First-principles data

CsKCd2P2 (P-3m1, #164), (11-20)-oriented surface, 8.8 Å film by HSE06 -> calculated band gap 1.65 eV
Ra2PuTiO6 (Fm-3m, #225) by r2SCAN shifted to the HSE06 gap -> optical absorption edge at 10 μm⁻¹ (direct transitions only) 3.71 eV, α_dir(589 nm) 0.00 per μm, ideal solar cell efficiency for a 0.5 μm thick absorber with direct absorption only 0.9 %